Simulation summary

Formula & Space group & Functional & Result \\
\hline
LaLuTe$_{3}$ & Cmcm & BEEF-vdW & unit-cell volume (Z = 4) 678.0 Å³; volume per atom 33.90 Å³ \\
Al$_{5}$Ni$_{2}$Pt$_{2}$Ru & P4mm & DFT (PBEsol) & cell volume (Z = 1) 130.6 Å³ \\
NiO$_{3}$Zr & R$\bar{3}$ & PBE+U & unit cell volume (hexagonal axes, Z = 6) 351.0 Å³; volume per atom 11.70 Å³ \\
Al$_{5}$MoNbPt & Pmm2 & rMS-RPBEl & conventional cell volume 123.5 Å³; number of atoms in the cell 8; volume per atom 15.44 Å³ \\
CoNi$_{3}$TaZr & Cc & DFT (PBEsol) & cell volume V 310.1 Å³; number of atoms in the cell 24; volume per atom 12.92 Å³ \\
In3AlN4 & R3m & SevenNet-0 (machine-learned potential) & cell volume V (hexagonal axes) 352.5 Å³; number of atoms in the cell 24 \\
Nb$_{3}$SeTe$_{8}$ & C2/m & rVV10 & unit cell volume 697.0 Å³; number of formula units Z 2 \\
As$_{3}$SSc$_{4}$ & Cmmm & DFT-LDA & conventional cell volume 297.2 Å³; number of formula units Z 2 \\
Co$_{5}$NbPtTi & Pmm2 & mBEEF & volume of the unit cell 94.72 Å³; number of atoms in the cell 8 \\
Sr2Br3Cl & C2/m & r²SCAN+rVV10 & unit cell volume (24 atoms) 810.5 Å³; volume per atom 33.77 Å³ \\
WC-type NV & P$\bar{6}$m2 & DFT (PBEsol) & cell volume 16.71 Å³; number of atoms in the cell 2 \\
RbReO4 & R3m & r2SCAN meta-GGA & conventional cell volume (hexagonal axes, Z = 3) 398.9 Å³ \\
SrPbTi2O6 & Fm-3m & SevenNet-0+D3(BJ) (machine-learned potential) & unit cell volume 485.8 Å³; number of formula units Z 4 \\
InPt$_{6}$W & P4/mmm & r2SCAN meta-GGA & conventional cell volume 126.2 Å³; number of atoms in the cell 8 \\
C$_{8}$H$_{6}$Te$_{2}$ & P2$_{1}$/c & r²SCAN+D3(BJ) & unit cell volume 429.4 Å³; number of formula units Z 2 \\
I$_{4}$LaSr & C2/c & r²SCAN+rVV10 & volume of the conventional unit cell 935.8 Å³; number of formula units Z 4 \\
Cs2Au2Sn & I-42d & r2SCAN meta-GGA & unit cell volume 754.2 Å³; number of atoms in the cell 20; volume per atom 37.71 Å³ \\
BaC$_{3}$Cd$_{2}$N$_{6}$ & C2/m & DFT (PBEsol) & unit cell volume 355.9 Å³; number of formula units Z 2 \\
As$_{4}$Ba$_{2}$La$_{2}$Ni & P2$_{1}$/c & r2SCAN meta-GGA & unit cell volume 2133 Å³; number of atoms in the cell 72 \\
BrHgI & Cmc2$_{1}$ & MACE-MPA-0+D3(BJ) (machine-learned potential) & cell volume (Z = 4) 428.5 Å³ \\
NbC8 & P6/mmm & DFT (PBEsol) & conventional cell volume 81.54 Å³; number of atoms in the cell 9 \\
Ti3Ru2CoAl3 & P-62m & r2SCAN meta-GGA & cell volume V (Z = 1) 130.7 Å³ \\
GaV$_{7}$ & Pm$\bar{3}$ & DFT (PBE) & cell volume 108.8 Å³; number of formula units Z 1 \\
BaBi$_{6}$O & P$\bar{3}$m1 & r2SCAN meta-GGA & volume of the conventional unit cell (Z = 2) 556.6 Å³ \\